| Formula | Space group | Method | Result |
|---|---|---|---|
| V₂Pt₆B | #225 | r2SCAN | conventional cell volume 523.4 Å³; number of atoms in the cell 36 |
| Pt₃Pd₂ | #166 | MACE-MPA-0 (machine-learned potential) | conventional cell volume (hexagonal axes) 232.7 Å³; number of formula units Z 3 |